## tetragonal SnTe3 (space group P4/mmm, no. 123), (110) facet, 12.6 Å thick film
r²SCAN results
surface energy: 0.14 J/m²

## monoclinic Nb5TaC6 (space group C2/m, no. 12), (10-1) facet
r²SCAN results
surface energy: 1.58 J/m²